Calculated properties

Sn3SbAs4 (Cmmm) was studied in DFT (r2SCAN), where its elastic constant (C44) equals 27.4 GPa, its elastic constant (C55) equals 64.1 GPa and its elastic constant (C66) equals 27.5 GPa.
SbSc5Te4 (I4/m) was studied in r2SCAN+rVV10, where its elastic constant (C11) equals 145 GPa, its elastic constant (C12) equals 40.4 GPa, its elastic constant (C13) equals 21.8 GPa, its elastic constant (C33) equals 168 GPa, its elastic constant (C44) equals 21.1 GPa and its elastic constant (C66) equals 37.4 GPa.